DFT results

| Compound | Symmetry | Method | Result |
|---|---|---|---|
| MgZn₂Te₃ | Cc | r2SCAN+rVV10 | cell volume 715.9 Å³; number of formula units Z 4 |
| Y₂C₂Te | Cmcm | r2SCAN+rVV10 | cell volume (Z = 4) 393.0 Å³ |